Calculations on ordered CaGa₁.₅Al₀.₅ (Cm) with r²SCAN-L yield a conventional cell volume (12 atoms) of 252.5 Å³ and a volume per atom of 21.04 Å³.
Calculations on Mg4CdHgS6 (P1) with GGA-PBEsol yield a volume of the conventional unit cell of 279.8 Å³ and a number of formula units Z of 1.